Calculated properties

formula & system & method & valence band maximum below the vacuum level [eV] \\
\hline
trirutile Cr$_{2}$TeO$_{6}$(001) slab & terminated by CrO$_{2}$ over TeO$_{2}$, from the bulk band edges & HSE06 & 6.26 \\